First-principles data

- LiCdTiNbO6 (space group Pc): HSE06 hybrid DFT volume of the conventional unit cell (Z = 2) 220.4 Å³
- HgZnO2 (space group R-3m): r2SCAN+rVV10 conventional cell volume (hexagonal axes) 158.9 Å³, number of formula units Z 3
- CsCdAuS2 (space group Cmme): HSEsol unit cell volume 555.0 Å³, number of atoms in the cell 20, volume per atom 27.75 Å³
- Cs5P5Se12 (space group P-4): HSE06+D3 cell volume (Z = 2) 1378 Å³
- Sr2ZnBr6 (space group P21/c): r2SCAN+rVV10 cell volume 519.5 Å³, number of atoms in the cell 18
- Al5BAs6 (space group P3m1): r2SCAN meta-GGA cell volume V 257.2 Å³, number of formula units Z 1
- W2MoO9 (space group P-3m1): GGA-PBE unit cell volume 167.6 Å³, number of atoms in the cell 12
- ZnHgIn4S8 (space group F-43m): revPBE volume of the unit cell 1323 Å³, number of formula units Z 4, volume per atom 23.62 Å³
- Th3Se3H3IBr2 (space group Cm): rVV10 cell volume (24 atoms) 609.3 Å³
- Al5InAs6 (space group P-31m): HSE06 hybrid DFT volume of the conventional unit cell (Z = 1) 226.9 Å³, volume per atom 18.90 Å³
- PbSi3C2Ge2 (space group P3m1): GGA-PBEsol cell volume 129.3 Å³, number of atoms in the cell 8
- TiRu4Ge3 (space group Pmmm): mBEEF volume of the conventional unit cell 108.1 Å³, number of atoms in the cell 8, volume per atom 13.51 Å³
- AgRuTaO5 (space group P21/c): r2SCAN meta-GGA unit cell volume 764.2 Å³, number of formula units Z 8
- Ge (space group P6/mmm): PET-MAD-S 1.6 (machine-learned potential) unit-cell volume 18.65 Å³, number of atoms in the cell 1, volume per atom 18.65 Å³
- ZrPt7 (space group I4/mmm): EAM (force field) unit-cell volume 258.4 Å³, number of formula units Z 2
- Ba3Sr3La2In8 (space group I4/mmm): GGA-PBEsol unit-cell volume 1058 Å³, number of formula units Z 2